First-principles data

formula  symmetry  theory  result
monoclinic titanium nickel silicide (TiNiSi₄)  C2/m  PBEsol  volume of the conventional unit cell (12 atoms) 173.3 Å³
tetragonal Cl4 F2 K2 Te1  I4/mmm  SevenNet-l3i5 (machine-learned potential)  volume of the conventional unit cell 488.8 Å³; number of atoms in the cell 18; volume per atom 27.15 Å³
Y2AgF8  C2/m  LDA  unit cell volume 297.0 Å³; number of formula units Z 2
tetragonal indium tin telluride (In₄SnTe₅)  I4/mmm  r²SCAN+rVV10  volume of the unit cell (20 atoms) 601.4 Å³; volume per atom 30.07 Å³